According to DFT-r2SCAN, gadolinia (No. 12) has a lowest optical vibration at Γ of 41 cm⁻¹.
According to DFT-r2SCAN, LiCuAl$_{7}$O$_{14}$H$_{5}$ (No. 160) has a lowest optical vibration at Γ of 29 cm⁻¹, a highest vibration at Γ, with the longitudinal shift of 2043 cm⁻¹ and a mean frequency of the polar vibrations of 181 cm⁻¹.
At the r2SCAN+rVV10 level, Hg$_{3}$BeTe$_{4}$ (No. 215) shows a lowest optical vibration at Γ of 15 cm⁻¹, a highest vibration at Γ, with the longitudinal shift of 400 cm⁻¹ and a mean frequency of the polar vibrations of 53 cm⁻¹.